First-principles data

* Li$_3$BC$_2$ (space group C2/m): vdW-DF-cx magnetic moment 0.00 μB per formula unit
* RhIn$_{15}$Ga$_{16}$Sb$_{32}$ (space group C2): r²SCAN+rVV10 magnetic moment 0.00 μB per formula unit
* Ta$_4$Re$_4$C (space group P4/mmm): r2SCAN magnetic moment 0.00 μB per formula unit
* ordered spinel Li$_2$NiGe$_3$O$_8$: r²SCAN+U (remark: the magnetic order is undecided) magnetic moment 2.00 μB per formula unit
* K3Na3(NO2)Br5 (space group P-1): r2SCAN magnetic moment 0.00 μB per formula unit
* Sr$_{24}$HfOsW$_6$N$_{32}$ (space group P1): r²SCANh magnetic moment 0.00 μB per formula unit
* Dy$_{13}$Tl$_2$ (space group C2/m): r2SCAN (remark: 4f moments left out; the magnetic order is undecided) magnetic moment 0.12 μB per formula unit
* SrCaRh$_4$ (space group P-3m1): r2SCAN magnetic moment 0.00 μB per formula unit
* LiNbRhIn (space group F-43m): r²SCAN+rVV10 magnetic moment 0.00 μB per formula unit
* Ni$_5$Cu (space group P4/mmm): EV93 magnetic moment 2.96 μB per formula unit
* Cu$_2$Ga$_5$O$_2$N (space group Cmm2): r2SCAN magnetic moment 0.00 μB per formula unit
* RbNa$_2$Mn$_2$F$_7$ (space group I4/mmm): PBE+U magnetic moment 0.00 μB per formula unit
* KNa$_4$Pt$_7$Cu$_3$ (space group C2/m): r2SCAN magnetic moment 0.00 μB per formula unit
* Tl2UBr5Cl (space group I4mm): r²SCAN+rVV10 magnetic moment 0.00 μB per formula unit
* FePd$_2$Se$_2$ (space group Ibam): r2SCAN magnetic moment 0.00 μB per formula unit
* Zr9C (space group P-3m1): r2SCAN magnetic moment 0.00 μB per formula unit
* Sr2LaRuO6 (space group R-3): HSE06@PBE (remark: other calculations of this phase find no net moment) magnetic moment 3.0 μB per formula unit
* La$_2$Ce$_3$P$_4$Te (space group R-3m): r2SCAN magnetic moment 0.00 μB per formula unit
* Pb$_3$(BO$_3$)$_2$ (space group P-1): r2SCAN magnetic moment 0.00 μB per formula unit
* Ba$_2$ReO$_4$ (space group I4/mmm): r2SCAN magnetic moment 0.00 μB per formula unit
* CuIr$_5$S$_8$ (space group F-43m): r2SCAN magnetic moment 2.00 μB per formula unit
* Zr$_2$TiCu$_3$ (space group P4/mmm): r2SCAN (remark: another spin order may be lower) magnetic moment 2.52 μB per formula unit
* Mn$_2$Fe$_2$N (space group P4/mmm): PBE magnetic moment 3.78 μB per formula unit
* sodium dihydrogen phosphide (space group I-4): r2SCAN magnetic moment 0.00 μB per formula unit
* Ba$_4$SnBi (space group I4$_1$/amd): r2SCAN magnetic moment 1.0 μB per formula unit
* NpFeRh$_2$ (space group P4/mmm): r2SCAN magnetic moment 0.4 μB per formula unit
* HfNiIrAl (space group F-43m): r2SCAN magnetic moment 0.00 μB per formula unit
* Rb$_3$Cr$_3$Se$_2$S$_4$ (space group P1): LDA (remark: another spin order may be lower) magnetic moment 9.0 μB per formula unit
* Ti$_2$Nb$_3$CrN$_6$ (space group P3m1): OFR2 (remark: another spin order may be lower) magnetic moment 2.12 μB per formula unit
* WPdP$_8$ (space group P-31c): r2SCAN magnetic moment 0.00 μB per formula unit
* Ba$_2$Cu$_2$O$_5$ (space group Pna2$_1$): r²SCAN+U magnetic moment 0.00 μB per formula unit
* Ir$_6$CoGa$_5$ (space group Immm): PBEsol magnetic moment 2.37 μB per formula unit